Ba₂Ag₃In₄Al (No. 115) by DFT (r2SCAN) => plasma frequency 4.39 eV, rms Fermi velocity 6.42 ×10⁵ m/s, resistivity times mean free path 17.0 ×10⁻¹⁶ Ω m², lowest plasma frequency 3.29 eV, highest plasma frequency 4.85 eV, resistivity times mean free path along best axis 13.6 ×10⁻¹⁶ Ω m²
Co₆Al₅Si (No. 65) by DFT (r2SCAN) => elastic constant (C44) 153 GPa, elastic constant (C55) 152 GPa, elastic constant (C66) 81.7 GPa
Zn₂GaO₂N (No. 186), temperature: 300 by Boltzmann equation in r2SCAN => mean lattice thermal conductivity in r2SCAN at 300 K 46.8 W/(m K), lattice thermal conductivity in its worst direction at 300 K by the Boltzmann equation in r2SCAN 35.90 W/(m K), ratio of the best direction's lattice thermal conductivity to the worst's at 300 K by the Boltzmann equation in r2SCAN 1.45, mean width of the phonons, as a share of their frequency, at 300 K by the Boltzmann equation in r2SCAN 0.77 %, share of the lattice thermal conductivity that is tunnelling between modes at 300 K by the Boltzmann equation in r2SCAN 0.30 %
Ba₈Bi₄O₁₇ (No. 1) by DFT (r2SCAN) => nearest neighbours (Bi–O) 2.05 Å, nearest neighbours (Ba–O) 2.48 Å
K₂LiPO₄ (No. 12) by DFT (r2SCAN) => elastic constant (C44) 20.9 GPa, elastic constant (C55) 37.8 GPa, elastic constant (C66) 39.5 GPa, elastic constant (C15) 2.0 GPa, elastic constant (C25) -2.3 GPa, elastic constant (C35) 5.1 GPa
RbPt₂Se₃ (No. 166) by r2SCAN and r2SCAN+rVV10 => electronic permittivity 8.64, ionic permittivity 1.86, refractive index 2.94, birefringence 1.186, reflectance below the gap 0.242, electronic polarisability 27.0 Å³ per formula unit
LaPdAs (No. 194), p-type carriers by r2SCAN + spin-orbit coupling (remark: The undoped crystal's own electrons and holes change the coefficient by 10 μV/K or more up to 10²⁰ per cm³ at 300 K, up to 10²⁰ at 600 K and up to 10²⁰ at 900 K, and the second set's often at heavier doping and lower temperature too. Those values, of which some even have their sign reversed, hang on the overlap, and on giving electrons and holes the same relaxation time. r2SCAN can close a real gap. HSE06 gives these bands no gap) => Seebeck coefficient at 600 K (doping 1e+18 per cm³) -1 μV/K, Seebeck coefficient at 600 K (doping 1e+20 per cm³) 12 μV/K, Seebeck coefficient at 600 K (doping 1e+21 per cm³) 29 μV/K
3C-SiC (No. 216), Al_Si-O_C pair by DFT (r2SCAN) => binding energy (positive if they attract) (Al_Si(-1) + O_C(+2) → Al_Si–O_C(+1)) 1.78 eV
Ag5HgCl12 (P-1) by r2SCAN+rVV10 => nearest neighbours (Ag–Cl) 2.45 Å, nearest neighbours (Hg–Cl) 2.58 Å
B2 PdAl (Pm-3m) by hybrid DFT (HSE06) => calculated band gap 0.00 eV
K₂Li₂USe₄ (No. 12) by r2SCAN+rVV10 => quadrupole coupling size (Li) 0.028 MHz, highest NQR line (Li) 0.014 MHz
La₃PtGa₅ (No. 189) by PET-OMat-S (machine-learned potential) => volume 22.9 Å³ per atom